Calculated properties

Within r2SCAN+rVV10, GeSiTe3 in P-31m is found to have a phonon contribution to the entropy (T = 50 K) of 37.0 J/(mol K), a phonon contribution to the entropy (T = 100 K) of 89.5 J/(mol K), a phonon contribution to the entropy (T = 200 K) of 159.5 J/(mol K), a phonon contribution to the entropy (T = 298 K) of 205.5 J/(mol K), a phonon contribution to the entropy (T = 600 K) of 290.0 J/(mol K) and a phonon contribution to the entropy (T = 1000 K) of 353.0 J/(mol K). Within r2SCAN, Nd4Cu2O7 in C2/m is found to have a phonon contribution to the entropy (T = 50 K) of 30 J/(mol K), a phonon contribution to the entropy (T = 100 K) of 100 J/(mol K), a phonon contribution to the entropy (T = 200 K) of 231 J/(mol K), a phonon contribution to the entropy (T = 298 K) of 333 J/(mol K), a phonon contribution to the entropy (T = 600 K) of 538 J/(mol K) and a phonon contribution to the entropy (T = 1000 K) of 698 J/(mol K). Within r2SCAN+rVV10, Ca3Bi2 in P-3m1 is found to have a phonon contribution to the entropy (T = 50 K) of 40.5 J/(mol K), a phonon contribution to the entropy (T = 100 K) of 95.0 J/(mol K), a phonon contribution to the entropy (T = 200 K) of 170.0 J/(mol K), a phonon contribution to the entropy (T = 298 K) of 217.5 J/(mol K), a phonon contribution to the entropy (T = 600 K) of 303.0 J/(mol K) and a phonon contribution to the entropy (T = 1000 K) of 366.5 J/(mol K). Within r2SCAN, Zr3O3N2 in Cmc21 is found to have a phonon contribution to the entropy (T = 50 K) of 6.4 J/(mol K), a phonon contribution to the entropy (T = 100 K) of 31.2 J/(mol K), a phonon contribution to the entropy (T = 200 K) of 92.0 J/(mol K), a phonon contribution to the entropy (T = 298 K) of 145.6 J/(mol K), a phonon contribution to the entropy (T = 600 K) of 264.8 J/(mol K) and a phonon contribution to the entropy (T = 1000 K) of 361.6 J/(mol K). WSeS in P-3m1 was studied in r2SCAN+rVV10, where its phonon contribution to the entropy (T = 50 K) equals 6.0 J/(mol K), its phonon contribution to the entropy (T = 100 K) equals 21.6 J/(mol K), its phonon contribution to the entropy (T = 200 K) equals 54.0 J/(mol K), its phonon contribution to the entropy (T = 298 K) equals 78.9 J/(mol K), its phonon contribution to the entropy (T = 600 K) equals 128.1 J/(mol K) and its phonon contribution to the entropy (T = 1000 K) equals 165.3 J/(mol K). Within r2SCAN+U, beta-BaV2(P2O7)2 is found to have a phonon contribution to the entropy (T = 50 K) of 25 J/(mol K), a phonon contribution to the entropy (T = 100 K) of 86 J/(mol K), a phonon contribution to the entropy (T = 200 K) of 218 J/(mol K), a phonon contribution to the entropy (T = 298 K) of 338 J/(mol K), a phonon contribution to the entropy (T = 600 K) of 615 J/(mol K) and a phonon contribution to the entropy (T = 1000 K) of 857 J/(mol K). CaCuMg30O32 in P4/mmm was studied in r2SCAN, where its phonon contribution to the entropy (T = 50 K) equals 13 J/(mol K), its phonon contribution to the entropy (T = 100 K) equals 96 J/(mol K), its phonon contribution to the entropy (T = 200 K) equals 486 J/(mol K), its phonon contribution to the entropy (T = 298 K) equals 896 J/(mol K), its phonon contribution to the entropy (T = 600 K) equals 1850 J/(mol K) and its phonon contribution to the entropy (T = 1000 K) equals 2624 J/(mol K). CrB-type HfAl was studied in r2SCAN, where its phonon contribution to the entropy (T = 50 K) equals 6.4 J/(mol K), its phonon contribution to the entropy (T = 100 K) equals 20.4 J/(mol K), its phonon contribution to the entropy (T = 200 K) equals 44.6 J/(mol K), its phonon contribution to the entropy (T = 298 K) equals 61.8 J/(mol K), its phonon contribution to the entropy (T = 600 K) equals 95.0 J/(mol K) and its phonon contribution to the entropy (T = 1000 K) equals 120.0 J/(mol K). chalcopyrite LiGaTe2 in I-42d was studied in r2SCAN+rVV10, where its phonon contribution to the entropy (T = 50 K) equals 27.6 J/(mol K), its phonon contribution to the entropy (T = 100 K) equals 62.0 J/(mol K), its phonon contribution to the entropy (T = 200 K) equals 114.0 J/(mol K), its phonon contribution to the entropy (T = 298 K) equals 149.6 J/(mol K), its phonon contribution to the entropy (T = 600 K) equals 216.8 J/(mol K) and its phonon contribution to the entropy (T = 1000 K) equals 267.2 J/(mol K). C14 TiMn2 was studied in r2SCAN, where its phonon contribution to the entropy (T = 50 K) equals 3.0 J/(mol K), its phonon contribution to the entropy (T = 100 K) equals 18.6 J/(mol K), its phonon contribution to the entropy (T = 200 K) equals 53.7 J/(mol K), its phonon contribution to the entropy (T = 298 K) equals 79.8 J/(mol K), its phonon contribution to the entropy (T = 600 K) equals 129.6 J/(mol K) and its phonon contribution to the entropy (T = 1000 K) equals 167.4 J/(mol K). Within r2SCAN+U, Cd2Mn3O8 in C2/m is found to have a phonon contribution to the entropy (T = 50 K) of 13 J/(mol K), a phonon contribution to the entropy (T = 100 K) of 51 J/(mol K), a phonon contribution to the entropy (T = 200 K) of 139 J/(mol K), a phonon contribution to the entropy (T = 298 K) of 224 J/(mol K), a phonon contribution to the entropy (T = 600 K) of 415 J/(mol K) and a phonon contribution to the entropy (T = 1000 K) of 571 J/(mol K). Within r2SCAN, BaGa4 in I4/mmm is found to have a phonon contribution to the entropy (T = 50 K) of 27.0 J/(mol K), a phonon contribution to the entropy (T = 100 K) of 79.5 J/(mol K), a phonon contribution to the entropy (T = 200 K) of 154.0 J/(mol K), a phonon contribution to the entropy (T = 298 K) of 201.5 J/(mol K), a phonon contribution to the entropy (T = 600 K) of 287.5 J/(mol K) and a phonon contribution to the entropy (T = 1000 K) of 350.5 J/(mol K).